Calculated properties

Nb2C (100) on a 4H SiC (10-10) substrate was studied in r2SCAN+rVV10, where its shortest nearest-neighbor distance across the interface equals 2.02 angstrom and its interfacial dipole shift equals -1.52 eV. ZrSi (111) on a cubic ZrO2 (111) substrate was studied in r2SCAN+rVV10, where its shortest nearest-neighbor distance across the interface equals 1.80 angstrom and its interfacial dipole shift equals 0.481 eV. R-3m Bi(0001) on Fm-3m CdF2(111) was studied in r2SCAN+rVV10, where its shortest nearest-neighbor distance across the interface equals 2.90 angstrom and its interfacial dipole shift equals -0.832 eV. Within r2SCAN+rVV10, AuSn (10-11) on a BaSnO3 (100) substrate is found to have a shortest nearest-neighbor distance across the interface of 2.13 angstrom and an interfacial dipole shift of 0.115 eV. RuO2 (101) on an InGaN2 (110) [wurtzite (10-10)] substrate was studied in r2SCAN+rVV10, where its shortest nearest-neighbor distance across the interface equals 1.92 angstrom and its interfacial dipole shift equals 0.294 eV. V3B4 (110) on a Sc2Si2O7 (010) substrate was studied in r2SCAN+rVV10, where its shortest nearest-neighbor distance across the interface equals 2.05 angstrom and its interfacial dipole shift equals 1.85 eV. Within r2SCAN+rVV10, P63/mmc NbSe2(0001) on Fm-3m Co(100) is found to have a shortest nearest-neighbor distance across the interface of 2.36 angstrom. P3221 SiO2(10-10) on R3m MoS2(0001) was studied in r2SCAN+rVV10, where its shortest nearest-neighbor distance across the interface equals 2.61 angstrom. V2B3 (111) on a Bi2Te3 (0001) substrate was studied in r2SCAN+rVV10, where its shortest nearest-neighbor distance across the interface equals 2.28 angstrom. VN (100) on a ScAlCO (10-11) substrate was studied in r2SCAN+rVV10, where its shortest nearest-neighbor distance across the interface equals 1.83 angstrom and its interfacial dipole shift equals 1.35 eV. Within r2SCAN+rVV10, RuAl (110) on a LaYO3 (100) substrate is found to have a shortest nearest-neighbor distance across the interface of 1.91 angstrom and an interfacial dipole shift of 2.16 eV. Within r2SCAN+rVV10, Pd2B (010) on a MgSb2O6 (100) substrate is found to have a shortest nearest-neighbor distance across the interface of 1.32 angstrom and an interfacial dipole shift of -1.83 eV. P6/mmm LaGa2(10-11) on F-43m InP(110) was studied in r2SCAN+rVV10, where its shortest nearest-neighbor distance across the interface equals 2.42 angstrom and its interfacial dipole shift equals -0.58 eV. Within r2SCAN+rVV10, ScPt3 (110) on a GeSe (001) substrate is found to have a shortest nearest-neighbor distance across the interface of 2.44 angstrom and an interfacial dipole shift of 0.879 eV. Within r2SCAN+rVV10, Cmcm TiSi2(010) on P-4m2 AlInP2(001) [zincblende (100)] is found to have a shortest nearest-neighbor distance across the interface of 2.47 angstrom and an interfacial dipole shift of -0.37 eV. Ni3S2 (01-12) on a NbBO4 (100) substrate was studied in r2SCAN+rVV10, where its shortest nearest-neighbor distance across the interface equals 1.90 angstrom and its interfacial dipole shift equals -0.572 eV. Within r2SCAN+rVV10, NiAl (110) on a SrBi2Ta2O9 (110) substrate is found to have a shortest nearest-neighbor distance across the interface of 1.80 angstrom and an interfacial dipole shift of 1.13 eV. Within r2SCAN+rVV10, LaPb3 (100) on a Li3Sb (110) substrate is found to have a shortest nearest-neighbor distance across the interface of 2.91 angstrom and an interfacial dipole shift of -0.324 eV. Within r2SCAN+rVV10, AlB2-type YSi2 (11-20) on a hexagonal MoTe2 (0001) substrate is found to have a shortest nearest-neighbor distance across the interface of 3.25 angstrom and an interfacial dipole shift of -0.319 eV. Within r2SCAN+rVV10, ZrB12 (111) on a TlSbTe2 (0001) substrate is found to have a shortest nearest-neighbor distance across the interface of 2.54 angstrom and an interfacial dipole shift of 2.08 eV. FeNi (101) on a Mg4Ta2O9 (0001) substrate was studied in r2SCAN+rVV10, where its shortest nearest-neighbor distance across the interface equals 2.39 angstrom and its interfacial dipole shift equals 2.30 eV. NiTe2 (0001) on a Ta3I7 (001) substrate was studied in r2SCAN+rVV10, where its shortest nearest-neighbor distance across the interface equals 3.52 angstrom and its interfacial dipole shift equals 0.02 eV. TaB (010) on a ScPO4 (110) substrate was studied in r2SCAN+rVV10, where its shortest nearest-neighbor distance across the interface equals 2.08 angstrom and its interfacial dipole shift equals 0.35 eV. Cmcm HfGe2(010) on Cmc21 Bi2GeO5(100) was studied in r2SCAN+rVV10, where its shortest nearest-neighbor distance across the interface equals 2.07 angstrom and its interfacial dipole shift equals -1.35 eV.